{"formula": "tetragonal Sr2Ag2SeSF2", "sg": "P4mm", "xc": "r2SCAN meta-GGA", "static dielectric constant": 17.2}